Computed values

1. triclinic ZrS2IBr (P-1, no. 2), sheet, N = 2 layers: HSE06+D3 cleavage energy 0.17 J/m2
2. trigonal La2GeI2 (P-3m1, no. 164), sheet, 1 monolayer: r²SCAN+D3(BJ) cleavage energy 0.20 J/m2
3. orthorhombic ordered InSe0.5S0.5 (Pmn21, no. 31), sheet, N = 3 layers: r²SCAN+D3(BJ)-ATM+SOC cleavage energy 0.22 J/m2
4. monoclinic TaTe3 (P21/m, no. 11), sheet, N = 2 layers: rVV10 cleavage energy 0.50 J/m2
5. orthorhombic ScSCl (Pmmn, no. 59), sheet, 1 monolayer: r²SCAN+D3(BJ) cleavage energy 0.25 J/m2
6. WSeTe (C2/m), sheet, 2 layers: r²SCAN+D3(BJ) cleavage energy 0.43 J/m2
7. monoclinic InGa5Se2S4 (Cm, no. 8), sheet, N = 2 layers: r²SCAN+D3(BJ) cleavage energy 0.30 J/m2
8. rhombohedral CaMgP2Se6 (R3, no. 146), sheet, N = 2 layers: MACE-MPA-0+D3(BJ) (machine-learned potential) cleavage energy 0.30 J/m2
9. tetragonal Ni5AlSe2 (I4/mmm, no. 139), sheet, 1 monolayer: rVV10 cleavage energy 0.53 J/m2
10. monoclinic Ge2SnF8 (C2/m, no. 12), sheet, 1 monolayer: r²SCAN+rVV10+SOC cleavage energy 0.23 J/m2
11. CdI2-type calcium iodide, sheet, 1 monolayer: rVV10 cleavage energy 0.23 J/m2
12. GaSF (P3m1), sheet, 2 layers: rVV10 cleavage energy 0.83 J/m2
13. trigonal Na2H6PtO6 (P-3, no. 147), sheet, N = 2 layers: vdW-DF-cx cleavage energy 0.74 J/m2
14. monoclinic Sc2Sb2Se3Te3 (Cm, no. 8), sheet, N = 2 layers: r²SCAN+D3(BJ) cleavage energy 0.43 J/m2
15. BiTe2 (C2/m), sheet, 2 layers: r²SCAN+D3(BJ) cleavage energy 0.44 J/m2
16. monoclinic WMo2S6 (Cm, no. 8), sheet, N = 4 layers: rVV10 cleavage energy 0.48 J/m2
17. InGaSTe (R3m), sheet, 1 layer: rVV10 cleavage energy 0.34 J/m2
18. rhombohedral Mg2SeI2 (R-3m, no. 166), sheet, 1 monolayer: MACE-MPA-0+D3(BJ) (machine-learned potential) cleavage energy 0.24 J/m2
19. monoclinic CrPS3Te (C2/m, no. 12), sheet, 1 monolayer: r²SCAN+rVV10 cleavage energy 0.26 J/m2
20. La2SeF2Cl2 (R-3m), sheet, 1 layer: HSE06+D3 cleavage energy 0.17 J/m2
21. monoclinic TaOI2 (C2/m, no. 12), sheet, N = 2 layers: r²SCAN+D3(BJ) cleavage energy 0.27 J/m2
22. TiS2 (C2/m), sheet, 3 layers: LDA cleavage energy 0.31 J/m2
23. monoclinic Mo2S2SeTe (C2/m, no. 12), sheet, N = 3 layers: MACE-MPA-0+D3(BJ) (machine-learned potential) cleavage energy 0.51 J/m2
24. monoclinic SnGeSSe3 (P21/m, no. 11), sheet, 1 monolayer: HSE06+D3 cleavage energy 0.21 J/m2